Calculated properties

* In4LaY (F-43m, no. 216): r²SCAN volume of the conventional unit cell 630.2 Å³, number of formula units Z 4